Calculated properties

Fe7Ir (I4/mmm), (100) surface, 8.0 Å film by r2SCAN meta-GGA => work function 4.86 eV
enargite-type Cu3PSe4(100) slab, Cu2Se2-terminated, with CuPSe2 beneath by r2SCAN meta-GGA => work function 5.58 eV
FePdNi4(110) slab (C2/m, #12), film 12.8 angstroms in thickness by r2SCAN meta-GGA => work function 4.49 eV
Mg2Pt3Pd8(010) slab (P-1, #2), film 17.7 angstroms in thickness by HSE06 hybrid DFT => work function 4.45 eV
Sc2PdCu (P4/mmm), (100) surface, ending in PdCu over 2 Sc by r2SCAN meta-GGA => work function 4.30 eV
HfPtPd2(100) slab (I4/mmm, #139), film 4.0 angstroms in thickness by HSE06 hybrid DFT => work function 4.39 eV
Fe3Zn5(111) slab (Cmmm, #65) by r2SCAN meta-GGA => work function 4.42 eV
CaFePN(100) slab (P4/nmm, #129), film 3.6 angstroms in thickness by r2SCAN meta-GGA (remark: doubtful) => work function 3.49 eV
Ti3CN2(011) slab (Immm, #71), N-terminated, with Ti and N beneath by r2SCAN meta-GGA => work function 4.59 eV
TiWC2 (R-3m), (10-14) surface by r2SCAN meta-GGA => work function 3.78 eV
Sc2PtPd, (110)-oriented film, approximately 9 Å thick, with Ni on the outermost Pd sites by HSE06 hybrid DFT => work function 3.56 eV
Pd8Si(101) slab (I4/mmm, #139) by r2SCAN meta-GGA => work function 4.68 eV
Sc6Ag5(001) slab (Immm, #71) by r2SCAN meta-GGA => work function 3.11 eV
YScZnGa(111) slab (F-43m, #216), Y-terminated, with Ga beneath by r2SCAN meta-GGA => work function 2.48 eV
BaAg3Al2(110) slab (Cmcm, #63), terminated by a half layer of Ag, with Ba beneath by r2SCAN meta-GGA => work function 2.76 eV
CeRhSi3(001) slab (I4mm, #107), Rh-terminated, with 2 Si beneath by r2SCAN meta-GGA => work function 4.40 eV
ordered Ta0.5Nb0.5Mo(110) slab (P4/mmm, #123), film 9.0 angstroms in thickness by r2SCAN meta-GGA => work function 4.56 eV
ordered Mg0.2Zn0.8Ag(110) slab (P4/mmm, #123) by r2SCAN meta-GGA => work function 4.45 eV
Sr4Te3(11-20) slab (R-3m, #166), film 11.5 angstroms in thickness by vdW-DF-cx => work function 1.89 eV
Pd4Ge (Cmmm), (110) surface, ending in Pd over Pd and Ge by r2SCAN meta-GGA => work function 4.59 eV
Hf4VC5, (001) film, about 11 Å thick ({100} on the underlying cubic axes), with Ge for the outermost C by rev-vdW-DF2 => work function 4.38 eV
PtHg4 (Im-3m), (110) surface, ending in half a plane of Hg over PtHg2 by r2SCAN meta-GGA => work function 3.99 eV
Sr3FeRhO7(101) slab (I4mm, #107), O-terminated, with RhO, O and Sr beneath by r2SCAN meta-GGA => work function 4.82 eV
MnPd6In (P4/mmm), (100) surface, ending in 4 Pd over MnPd2In by r2SCAN meta-GGA => work function 4.87 eV